compound	symmetry	functional	remark	result	measured
monoclinic FeNa4O3	Cc, #9	r2SCAN+U	-	energy above hull (E_hull) 0.0 meV atom⁻¹; ρ 2.76 g/cc	density 2.75 g/cm³ (single crystal)
rhombohedral N2NdPr	R-3m, #166	r²SCAN	4f levels left out	energy above hull (E_hull) 2 meV atom⁻¹; ρ 7.45 g/cc	-
Sc2Zr8O19	P-4m2	r²SCAN	-	energy above hull (E_hull) 77 meV atom⁻¹; cohesive energy Ec 7.39 eV/atom; ρ 5.66 g/cc	-
triclinic CsH5O12P3Re	P-1, #2	r²SCAN	-	energy above hull (E_hull) 0.0 meV atom⁻¹; cohesive energy Ec 4.76 eV/atom; ρ 3.62 g/cc; formation energy with SOC -1.842 eV/atom	-
CsBa2ReO6	R-3	r²SCAN	-	energy above hull (E_hull) 65 meV atom⁻¹; cohesive energy Ec 5.31 eV/atom; ρ 6.21 g/cc; formation energy with SOC -2.373 eV/atom	-
orthorhombic BeCsF3	Pnma, #62	r²SCAN	-	energy above hull (E_hull) 0.0 meV atom⁻¹; cohesive energy Ec 4.81 eV/atom; ρ 3.62 g/cc	-
monoclinic F7VY	P2_1/c, #14	r2SCAN+U	-	energy above hull (E_hull) 0.0 meV atom⁻¹; ρ 3.70 g/cc	-
hexagonal MnNa6Te4	P6_3mc, #186	r2SCAN+rVV10	-	energy above hull (E_hull) 6 meV atom⁻¹; cohesive energy Ec 2.86 eV/atom; ρ 3.54 g/cc; formation energy with SOC -1.012 eV/atom	-
monoclinic Li2MgNpS4	P2/m, #10	r²SCAN	-	energy above hull (E_hull) 5 meV atom⁻¹; cohesive energy Ec 4.33 eV/atom; ρ 4.33 g/cc; formation energy with SOC -1.698 eV/atom	-
clinopyroxene CaGe2O6Zn	-	r²SCAN	-	energy above hull (E_hull) 10 meV atom⁻¹; cohesive energy Ec 4.99 eV/atom; ρ 4.82 g/cc	-
orthorhombic AgLaRaTe3	Cmcm, #63	r2SCAN+rVV10	-	energy above hull (E_hull) 0.0 meV atom⁻¹; cohesive energy Ec 4.30 eV/atom; ρ 6.73 g/cc; formation energy with SOC -1.529 eV/atom	-
orthorhombic NaO6Se2Y	Pna2_1, #33	r²SCAN	-	energy above hull (E_hull) 0.0 meV atom⁻¹; cohesive energy Ec 4.64 eV/atom; ρ 4.13 g/cc	density 4.132 g/cm³ (single crystal, calculated from X-ray cell, X-ray diffraction)
monoclinic CrF7La	P2_1/c, #14	r2SCAN+U	-	energy above hull (E_hull) 0.0 meV atom⁻¹; ρ 3.97 g/cc	-
hexagonal AgAuO4Y2	P-6m2, #187	r²SCAN	-	energy above hull (E_hull) 51 meV atom⁻¹; cohesive energy Ec 5.70 eV/atom; ρ 6.88 g/cc; formation energy with SOC -2.457 eV/atom	-
cubic Be13Ce	Fm-3c, #226	r²SCAN	-	energy above hull (E_hull) 0.0 meV atom⁻¹; cohesive energy Ec 3.97 eV/atom; ρ 3.12 g/cc	density 3.041 g/cm³ (X-ray density)
tetragonal AlCrNbO6	P4_2nm, #102	r2SCAN+U	-	energy above hull (E_hull) 71 meV atom⁻¹; ρ 4.94 g/cc	-
monoclinic BrCl6K	C2/m, #12	r2SCAN+rVV10	-	energy above hull (E_hull) 45 meV atom⁻¹; cohesive energy Ec 1.97 eV/atom; ρ 2.31 g/cc	-
monoclinic Cs2OsS4	P2_1/m, #11	r2SCAN+rVV10	-	energy above hull (E_hull) 89 meV atom⁻¹; cohesive energy Ec 4.01 eV/atom; ρ 4.25 g/cc; formation energy with SOC -0.800 eV/atom	-
triclinic Co3Cu2O8	P-1, #2	r2SCAN+U	-	energy above hull (E_hull) 116 meV atom⁻¹; ρ 6.10 g/cc	-
tetragonal Cu2N4Sr5	P4/ncc, #130	r²SCAN	-	energy above hull (E_hull) 9 meV atom⁻¹; cohesive energy Ec 3.88 eV/atom; ρ 4.43 g/cc	-
K3TiOF5	Cm	r²SCAN	-	energy above hull (E_hull) 22 meV atom⁻¹; cohesive energy Ec 4.72 eV/atom; ρ 2.78 g/cc	-
C9H12ClN3O4	P-1	r2SCAN+rVV10	-	energy above hull (E_hull) 275 meV atom⁻¹; cohesive energy Ec 4.64 eV/atom; ρ 1.68 g/cc	-
orthorhombic Tl-2201	Cmce, #64	r2SCAN+U	-	energy above hull (E_hull) 0.0 meV atom⁻¹; ρ 7.88 g/cc; formation energy with SOC -1.658 eV/atom	Tl2Ba2CuO6 (I4/mmm): density 8.06 g/cm³
monoclinic Ge2MnO6	C2/c, #15	r2SCAN+U	-	energy above hull (E_hull) 122 meV atom⁻¹; ρ 4.58 g/cc	-